{"compound": "a-Fe67Hf5B28", "method": "r²SCAN", "remark": "a learned potential made the glass", "vibrational entropy at 300 K [k_B per atom]": 2.81, "energy of zero-point motion [meV/atom]": 53.8}